First-principles data

According to r2SCAN+rVV10, InSiTe$_{3}$ (#162) has a cell volume of 312.8 Å³, a number of formula units Z of 2 and a volume per atom of 31.28 Å³.

At the DFT-PBEsol level, Nb$_{5}$ZrN$_{6}$ (#155) shows a cell volume (hexagonal axes) of 382.5 Å³ and a number of formula units Z of 3.